hexagonal La₈IrGa₃ in P6₃mc by r2SCAN => energy of formation -0.6 eV/atom
orthorhombic indium monosulfide in Pbca by r2SCAN => energy of formation -0.7 eV/atom; vs experimental value: InS (Pnnm): formation enthalpy = -138.1 kJ/mol (298.15 K)
rhombohedral CeSnAsN in R3̄m by r2SCAN with spin–orbit coupling => valence spin splitting 0.00 meV, valence spin splitting coefficient α 0.00 eV Å, conduction spin splitting 0.00 meV, conduction spin splitting coefficient α 0.00 eV Å
monoclinic C₈H₁₂N₆NiO₆ in P2₁/c by r2SCAN+rVV10 => hole mass (at 4° from [101]) 20 m_e
MgCd3S4 in P-43m, N on S's site by r2SCAN+rVV10 with HSE06 band edges => transition level above valence band (0/-1) 0.82 eV, transition level below conduction band (0/-1) 1.88 eV
HfZrMoCu in F-43m by r2SCAN => shear modulus 59.7 GPa, Young's modulus 158 GPa, Poisson ratio 0.32, density 10.1 g/cm³, hydrostatic bulk modulus 149 GPa, universal anisotropy index 0.11
rhombohedral YPd₂Al in R3̄m by r2SCAN => energy of formation -0.9 eV/atom
Sr3CdB8S16 in P2 by r2SCAN => density 3.01 g/cm³, energy above competing phases 26 meV/atom, cohesive energy 4.63 eV/atom
Ba2CrWO6 in I4/mmm by HSE06 => calculated band gap 1.7 eV
In5Ti2Cl12 in C2/m by r2SCAN+U+rVV10 => energy of formation -1.3 eV/atom
monoclinic Li₄RhNbO₆ in C2 by r2SCAN => field gradient Vzz (Rh) -2.51 ×10²¹ V/m², field gradient's asymmetry (Rh) 0.04, field gradient Vzz (Nb) -1.72 ×10²¹ V/m², field gradient's asymmetry (Nb) 0.76, quadrupole coupling size (Nb) 13.3 MHz, highest NQR line (Nb) 2.11 MHz
tetragonal AmTl₉Po₆ in I4/m by r2SCAN+rVV10 => nearest neighbours (Am–Po) 3.24 Å, nearest neighbours (Tl–Po) 3.28 Å
Ba2YPdO6 in Fm-3m by r2SCAN => absorption of a small sphere in water (400 to 700 nm) 2.9 μm²/μm³, absorption of a small sphere in water (700 to 1350 nm) 4.4 μm²/μm³
tetragonal Gd₂Mo₂O₇ in I4₁/a by r2SCAN+U => rms displacement along one axis at 0 K (Gd) 0.034 Å, rms displacement along one axis at 0 K (Mo) 0.031 Å, rms displacement along one axis at 0 K (O) 0.056 Å
monoclinic zirconium tungstate in C2/m, 300 K by r2SCAN+rVV10 => lattice thermal conductivity (a) 3.9 W/(m K), lattice thermal conductivity (b) 3.9 W/(m K), lattice thermal conductivity (c) 2.0 W/(m K); vs experimental value: ZrW2O8 (P213): thermal conductivity = 0.8 W/(m K) (298 K)
α-Ga4GeO8 in C2/m, Ge on Ga's site, site 4i at 0.46 0 0.28, in the growth that favours it most by r2SCAN with HSE06 band edges => formation energy with Fermi level in mid gap -0.76 eV
hexagonal LiCu₆Al in P6̄m2 by r2SCAN => field gradient Vzz (Li) -0.04 ×10²¹ V/m², field gradient's asymmetry (Li) 0.00, quadrupole coupling size (Li) 0.041 MHz, highest NQR line (Li) 0.020 MHz, field gradient Vzz (Al) 0.21 ×10²¹ V/m², field gradient's asymmetry (Al) 0.00
monoclinic Sr₃Si₂As₄ (001) in C2/c, outermost layer Si, subsurface As, from the bulk band edges by HSE06 => surface ionization energy 4.4 eV
tetragonal LaZr₂Pd₉ in P4/mmm by r2SCAN => electrons per atom (filled shells, La 5d) 2.2, band centre from the Fermi level (filled shells, La 5d) -3.27 eV, electrons per atom (filled shells, La 4f) 0.3, band centre from the Fermi level (filled shells, La 4f) -2.87 eV, electrons per atom (filled shells, Zr 4d) 2.7, band centre from the Fermi level (filled shells, Zr 4d) -3.43 eV
tetragonal Ba₂Au₄Ge₃Bi in P4̄m2 by r2SCAN => field gradient Vzz (Ba) 2.89 ×10²¹ V/m², field gradient's asymmetry (Ba) 0.43, quadrupole coupling size (Ba) 16.5 MHz, highest NQR line (Ba) 8.49 MHz, field gradient Vzz (Bi) -35.9 ×10²¹ V/m², field gradient's asymmetry (Bi) 0.00
hexagonal RbScO₂ (0001) in P6₃/mmc by r2SCAN+rVV10 => surface semilocal ionisation energy 1.36 eV, surface semilocal electron affinity -2.62 eV
rhombohedral Li₂BaMg₂Ge₂ in R3̄m by HSE06 => energy of formation -0.5 eV/atom
cubic ScCu₃ in Pm3̄n by r2SCAN => states at the Fermi level 0.047 per eV per atom
rhombohedral Li₂MnSn₃O₈ in R3̄m by r2SCAN+U => energy above hull 28 meV/atom, density 5.30 g/cm³, formation energy with spin-orbit coupling -2.012 eV/atom